DFT results

DFT-PBEsol gives Ca<sub>5</sub>CdSn<sub>3</sub> in R-3m a volume of the conventional unit cell (hexagonal axes, Z = 6) of 1601 Å³ and a volume per atom of 29.64 Å³.

r²SCAN+rVV10 predicts that BiNbS2 in P-6m2 has a unit cell volume (4 atoms) of 86.60 Å³.